{"compound": "TaZr2S6", "system": "neutral tantalum antisite on the zirconium site (TaZr) in a sheet, 27-atom cell, from the pure elements", "method": "mBEEF", "remark": "doubtful: it includes the strain energy of another functional's geometry", "ΔEf [eV]": 2.14}
{"compound": "SnPt4Se10", "space_group": "P-3m1", "system": "neutral Se vacancy (site 4 of 5), 45-atom cell, from the pure elements", "method": "HSE06+D3(BJ)", "remark": "doubtful: it includes the strain energy of another functional's geometry", "ΔEf [eV]": 2.66}
{"compound": "Ti2IrRh9", "space_group": "P4/mmm", "system": "neutral Ti-on-Ir antisite, 48-atom cell, from the pure elements", "method": "r2SCAN+SOC", "remark": "doubtful", "ΔEf [eV]": -2.76}
{"compound": "wurtz-stannite CdAg2GeS4", "system": "neutral cadmium monovacancy (VCd), Cd-rich", "method": "r2SCAN", "ΔEf [eV]": 3.00}
{"compound": "HfLi2Br6", "space_group": "P-31m, #162", "system": "neutral fluorine interstitial (F_i), 27-atom cell, from the pure elements", "method": "HSE06+D3(BJ)", "remark": "doubtful: it includes the strain energy of another functional's geometry", "ΔEf [eV]": -1.10}
{"compound": "Ba3Ca", "space_group": "Fm-3m", "system": "neutral Ca vacancy, 32-atom cell, Ba-rich", "method": "r2SCAN", "remark": "doubtful: it includes the strain energy of another functional's geometry", "ΔEf [eV]": 1.04}
{"compound": "tetragonal SnP", "system": "neutral tin monovacancy (VSn), Sn-rich", "method": "r2SCAN", "ΔEf [eV]": 1.16}
{"compound": "C40 VSi2", "space_group": "P6222, #180", "system": "neutral silicon monovacancy (v_Si), Si-rich", "method": "r2SCAN", "ΔEf [eV]": 2.26}